beta-NaFeO2-type magnesium silicon nitride was studied in PBEsol, where its unit-cell volume equals 170.5 Å³ and its number of atoms in the cell equals 16. Within r2SCAN+rVV10, Cu3K2SiF12 [Pn-3m, cubic] is found to have a unit-cell volume (36 atoms) of 469.4 Å³.